## Bi2CoZr6 in P-62m
r²SCAN results
volume of the unit cell: 198.5 Å³
number of formula units Z: 1

## Al3CoCu2Li2Zr in Amm2
r2SCAN+rVV10 results
volume of the unit cell (18 atoms): 259.7 Å³

## calcium metatantalate in Pnma
GGA-PBE results
volume of the unit cell (Z = 4): 459.0 Å³

## BAlN2 in P-6m2
GGA-PBEsol results
volume of the unit cell (4 atoms): 34.12 Å³

## BiF4S4Sb3 in Pm
r2SCAN+D3(BJ) results
volume of the unit cell: 224.1 Å³
number of formula units Z: 1

## AlPSSi in P3m1
r2SCAN+D3(BJ) results
volume of the unit cell: 84.51 Å³
number of formula units Z: 1
volume per atom: 21.13 Å³

## Bi6IrO36Sc5Te6 in P321
r²SCAN results
volume of the unit cell (Z = 1): 726.3 Å³

## 3R-niobium disulfide in R3m
r2SCAN+D3(BJ) results
volume of the unit cell (hexagonal axes, Z = 3): 174.9 Å³

## Ba4YMo3O12 in Immm
r2SCAN+U results
volume of the unit cell (40 atoms): 570.8 Å³

## aluminum arsenate in F-43m
PET-OMAD-S (machine-learned potential) results
volume of the unit cell (Z = 4): 493.7 Å³
volume per atom: 20.57 Å³

## Ag2GaLi in Fm-3m
rSCAN results
volume of the unit cell: 250.0 Å³
number of formula units Z: 4
volume per atom: 15.63 Å³

## nitratine (sodium nitrate) in R-3c
r²SCAN results
volume of the unit cell (hexagonal axes): 365.4 Å³
number of formula units Z: 6
volume per atom: 12.18 Å³

## CdGa2Pt2 in P-3m1
rev-vdW-DF2 results
volume of the unit cell: 89.56 Å³
number of formula units Z: 1
volume per atom: 17.91 Å³

## Al4V3 in Immm
HSE results
volume of the unit cell: 198.9 Å³
number of formula units Z: 2

## As2MgMn2 in Cm
r²SCAN results
volume of the unit cell: 200.8 Å³
number of formula units Z: 2

## AlCu4In3O8 in P2/m
PET-OMat-S (machine-learned potential) results
volume of the unit cell: 210.8 Å³
number of atoms in the cell: 16

## AuIn2Ni5 in I4/mmm
GGA-PBEsol results
volume of the unit cell (Z = 2): 214.2 Å³
volume per atom: 13.39 Å³

## YLuV2Se8 in I-4
SevenNet-l3i5 (machine-learned potential) results
volume of the unit cell (24 atoms): 581.2 Å³

## AgLaSi in I-4m2
GGA-PBEsol results
volume of the unit cell (12 atoms): 276.0 Å³

## Ba2CaS4Sr in P2/m
MS-B86bl results
volume of the unit cell: 239.2 Å³
number of formula units Z: 1

## Mg2Cd3STe4 in Imm2
SevenNet-0 (machine-learned potential) results
volume of the unit cell: 661.6 Å³
number of atoms in the cell: 20

## BaCaTi2O6 in Amm2
GGA-PBE results
volume of the unit cell: 252.4 Å³
number of atoms in the cell: 20

## LuScSe3 in R-3
optB88-vdW results
volume of the unit cell (hexagonal axes, Z = 6): 772.5 Å³

## LaPtI in P-3m1
r2SCAN+D3(BJ) results
volume of the unit cell: 194.6 Å³
number of formula units Z: 2
volume per atom: 32.43 Å³

## Ge3S2Se2Sn in Cm
GGA-PBEsol results
volume of the unit cell: 344.8 Å³
number of formula units Z: 2
volume per atom: 21.55 Å³

## Zn4SSeTe2 in Pm
PET-OMat-S (machine-learned potential) results
volume of the unit cell (8 atoms): 204.4 Å³

## AsGaP2Sb2 in Imm2
GGA-PBEsol results
volume of the unit cell: 309.3 Å³
number of formula units Z: 2
volume per atom: 25.77 Å³

## Te3Zr2 in P21/m
r2SCAN+rVV10 results
volume of the unit cell (Z = 2): 286.1 Å³

## O6UV2 in C2/m
GGA-PBEsol results
volume of the unit cell (18 atoms): 209.2 Å³

## SrNbNO2 in P4mm
SCAN+rVV10 results
volume of the unit cell: 68.53 Å³
number of formula units Z: 1

## C32Rb6Te9 in Pmm2
r2SCAN+rVV10 results
volume of the unit cell: 966.8 Å³
number of formula units Z: 1

## Cd2La3 in I4/mmm
WC results
volume of the unit cell (Z = 2): 296.4 Å³
volume per atom: 29.64 Å³